DFT results

According to PBEsol, cubic perovskite TiCaO3 has a unit cell volume (Z = 1) of 56.82 Å³.